First-principles data

Task: estimate the DFT-PBEsol result for TaNb3N4 (space group Imm2).
Answer: density of states N(E) averaged over approximately EF ± 0.4 eV 0.143 states/eV per atom

Task: estimate the DFT-HSE06 result for tetragonal NdCeO2Cl2 (space group P4mm) (remark: 4f moments left out).
Answer: max. abs. magnetic moment per Ce atom (within atomic spheres) 0.94 μB

Q: What does DFT-r2SCAN give for Zr3Pd4 (space group R-3)?
A: The cell volume per atom is 18.1 Å^3/atom.

Task: estimate the DFT-r2SCAN result for tetragonal BiCuOSe (bismuth copper oxyselenide) (space group P4/nmm).
Answer: principal component of the electric field gradient at the bismuth site -9.43 ×10²¹ V/m², η of the EFG at Bi 0.00, magnitude of CQ(Bi) 96.3 MHz, highest nuclear quadrupole resonance frequency of bismuth 16.0 MHz, principal component of the electric field gradient at the copper site -0.87 ×10²¹ V/m² and η of the EFG at Cu 0.00

Q: What does HSE06+D3(BJ) give for Hf3S4Se2 (space group P3m1)?
A: The elastic modulus C13 is 11.34 GPa, the elastic modulus C33 is 55.92 GPa, the elastic modulus C44 is 16.28 GPa and the νH is 0.208.

Q: What does DFT-r2SCAN give for Ga_{Al}-Si_{Al} in wurtzite aluminum nitride (space group P63mc)?
A: The Eb for Ga_{Al}^{0} + Si_{Al}^{+} -> (Ga_{Al}–Si_{Al})^{+} (positive if bound) is 0.03 eV and the Eb for Ga_{Al}^{0} + Si_{Al}^{-} -> (Ga_{Al}–Si_{Al})^{-} (positive if bound) is 0.28 eV.

Q: What does DFT-r2SCAN give for B substituting for Si at the Si(111)/SiO2 interface (abrupt model) (1.95×10¹⁴ per cm²) (remark: includes band bending; an idealized interface; this method failed its lab check)?
A: The electron potential energy step due to the dopant, SiO2 side minus Si side is 0.35 eV.

Task: estimate the DFT-HSE06 result for Sr(H2S)(SH)2 (space group Pmc21).
Answer: calculated lowest direct bandgap 5.04 eV and calculated band-gap energy (incl. SOC) 4.95 eV

Task: estimate the DFT-r2SCAN result for orthorhombic CsSiB3O7 (space group Pna21).
Answer: distance to the convex hull 0.0 meV per atom, cohesive energy per atom 6.36 eV/atom and density ρ 3.13 g cm⁻³

Task: estimate the HSE06 with spin–orbit coupling result for paraguanajuatite (bismuth selenide).
Answer: σ/τ at zero doping and T = 300 K 0.065 ×10¹⁸ per Ω m s, σ/τ at zero doping and T = 600 K 0.53 ×10¹⁸ per Ω m s and σ/τ at zero doping and T = 900 K 1.6 ×10¹⁸ per Ω m s

Task: estimate the DFT-r2SCAN result for rhombohedral Fe4Mn2GeSi (space group R-3m).
Answer: Mn 3d contribution to N(EF) in states per eV per Mn atom 0.36, Fe 3d contribution to N(EF) in states per eV per Fe atom 0.74, Ge 4s contribution to N(EF) in states per eV per Ge atom 0.008, Ge 4p contribution to N(EF) in states per eV per Ge atom 0.12 and Si 3p contribution to N(EF) in states per eV per Si atom 0.11

Q: What does r²SCAN+rVV10 with HSE06 band edges give for the point defect Mo_{Sb} in triclinic CsSbH2Cl8 (space group P-1)?
A: The ε(+/0) − Ev is 1.29 eV, the Ec − ε(+/0) is 2.11 eV, the ε(0/−) − Ev is 2.91 eV and the Ec − ε(0/−) is 0.49 eV.

Q: What does DFT-r2SCAN give for migration of the Co_{Ru}–V_{Ru} pair in hcp ruthenium?
A: The energy barrier for three-dimensional migration is 2.01 eV, the highest saddle-point energy for solute jumps is 1.44 eV, the Q (diffusion) is 4.80 eV, the formation energy ΔEf per vacancy is 2.89 eV and the solute–vacancy binding energy Eb (Eb > 0 for attraction) is 0.10 eV.

Task: estimate the r²SCAN+U result for trigonal PuSrCsCl6 (space group P-31c).
Answer: cell volume per atom 39.5 Å^3/atom

Q: What does r²SCAN+rVV10 give for monoclinic ZrScSr2As4 (space group P2/m)?
A: The real relative permittivity (n² − k²) at 633 nm is 4.4 and the absorptive part ε2 of the complex permittivity for 633 nm light is 10.

Q: What does r²SCAN with spin–orbit coupling give for hole-type charge carriers in orthorhombic Ag3PTe4 (space group Pmn21) (remark: The undoped crystal's own electrons and holes change the coefficient by 10 μV/K or more up to 10¹⁸ per cm³ at 300 K, up to 10¹⁹ at 600 K and up to 10²⁰ at 900 K, and the second set's often at heavier doping and lower temperature too. Those values hang on the gap, and on giving electrons and holes the same relaxation time. r2SCAN usually makes a gap too narrow. HSE06 gives these bands a gap of 0.52 eV)?
A: The peak τ-scaled power factor σS²/τ at 600 K under the constraint abs(S) ≥ 100 μV K⁻¹ is 14 ×10¹⁰ W/(m K² s).

Q: What does DFT-HSE06 give for Ni on Ge's site in amorphous GeO2 (remark: this method missed its lab check; a learned potential made the glass)?
A: The 1σ site-to-site variation in the vertical trap level above EV, charge state change +1 to 0 is 0.94 eV, the 1σ site-to-site variation in the vertical trap level above EV, charge state change 0 to -1 is 0.29 eV, the 1σ site-to-site variation in the vertical trap level above EV, charge state change -1 to 0 is 0.22 eV and the 1σ site-to-site variation in the vertical trap level above EV, charge state change -2 to -1 is 0.39 eV.

Task: estimate the GW (G0W0@HSE06) result for monoclinic Ge5Te4Se (space group C2/m).
Answer: calculated VBM–CBM gap 0.37 eV

Task: estimate the r²SCAN and r²SCAN+rVV10 result for Sb2O2(SO4) (space group P21212).
Answer: refractive index na (E ∥ a) 1.930, refractive index for light polarized along the b axis 1.954 and refractive index nc (E ∥ c) 1.811

Q: What does r²SCAN+rVV10 give for monoclinic Mg3(PO4)2·8H2O (space group C2/c)?
A: The average net Bader charge per Mg atom is 1.78 e, the average net Bader charge per H atom is 0.64 e, the average net Bader charge per P atom is 3.87 e and the average net Bader charge per O atom is -1.45 e.

Q: What does r²SCAN+rVV10 with HSE06 band edges give for the SiO2 (001) (P41212)/Mg2SiO4 (010) heterointerface?
A: The valence-band offset (SiO2 minus Mg2SiO4) is -0.975 eV and the conduction-band offset (SiO2 minus Mg2SiO4) is -0.201 eV.

Q: What does r²SCAN+rVV10 give for cubic Sn3Sb4 (space group P-43m)?
A: The bulk modulus K is 35 GPa.

Q: What does DFT-r2SCAN give for orthorhombic RhFe3 (space group Immm)?
A: The CIELAB lightness L* is 79, the CIE a* is 1, the CIE b* is 2 and the chroma C* is 2.

Q: What does r²SCAN with HSE06 band edges give for the point defect V_{Ti} in monoclinic Ti2PbO6 (space group C2/m) (in equilibrium with the phases into which the crystal would decompose)?
A: The defect formation energy at the valence band maximum (q = +3) is -0.54 eV, the defect formation energy at the valence band maximum (q = +1) is 1.97 eV, the defect formation energy at the valence band maximum (q = 0) is 3.47 eV, the defect formation energy at the valence band maximum (q = -1) is 4.98 eV, the defect formation energy at the valence band maximum (q = -2) is 6.92 eV and the defect formation energy at the valence band maximum (q = -3) is 9.73 eV.